First-principles data

Formula & Space group & Method & Incompressibility [GPa] \\
\hline
CsCu$_3$S$_2$ & No. 164 & r²SCAN+rVV10 & 21 \\